Simulation summary

| crystal | symmetry | method | electronic permittivity by r2SCAN |
|---|---|---|---|
| ZnAl2SiN4 | I-42m, No. 121 | r2SCAN meta-GGA | 4.56 |
| RbNbO3 | P4mm, No. 99 | r2SCAN meta-GGA | 3.89 |
| Pb4Hf3TiO12 | R3 | r2SCAN meta-GGA | 5.77 |
| Ag2GaAlTe4 | I-4, No. 82 | r2SCAN meta-GGA | 8.67 |
| half-Heusler TiPdSn | - | r2SCAN meta-GGA | 21.70 |
| SrAl4O7 | C2/c | r2SCAN meta-GGA | 2.65 |
| Li3CuHgZnSnSiS8 | P2, No. 3 | r2SCAN meta-GGA | 5.55 |
| Li4VO4F | Cc, No. 9 | r2SCAN meta-GGA | 2.72 |
| AlVO4 | Cmcm | r2SCAN meta-GGA | 3.85 |
| SrCaYBiO6 | P-1, No. 2 | r2SCAN meta-GGA | 4.17 |